Computed values

Sc2TaRu5Si2 (space group P4/mbm); r2SCAN+rVV10; cell volume V (Z = 2) 302.8 Å³
hexagonal Co₂AgAl (space group #187); WC; cell volume (Z = 1) 51.20 Å³
NbRu2Mg (space group Fm-3m); r²SCAN; conventional cell volume (Z = 4) 242.2 Å³
monoclinic tungsten diarsenide (WAs₂) (space group #12); PBEsol; conventional cell volume 200.7 Å³; number of formula units Z 4
hexagonal CaCuAs (space group #189); PBEsol; cell volume 164.4 Å³; number of formula units Z 3
tetragonal Y₂VPO₈ (space group #119); PBEsol; volume of the conventional unit cell (Z = 2) 301.0 Å³
cubic AuBC₄N₄ (space group #215); ωB97X; cell volume V (10 atoms) 190.8 Å³
orthorhombic Ti₃InN (space group #65); LDA; unit cell volume 290.4 Å³; number of formula units Z 4
orthorhombic RbNdTa₂O₆ (space group #51); r²SCAN; cell volume V 261.8 Å³; number of atoms in the cell 20
triclinic TaNb₂Si₄Ge₂ (space group #1); OFR2; unit-cell volume (Z = 1) 134.2 Å³; volume per atom 14.92 Å³
tetragonal Mn₂AuSnS₄ (space group #121); PBEsol; volume of the unit cell 346.6 Å³; number of formula units Z 2; volume per atom 21.66 Å³
tetragonal Mg₂AuGaS₄ (space group #121); r²SCAN; unit cell volume 349.9 Å³; number of atoms in the cell 16; volume per atom 21.87 Å³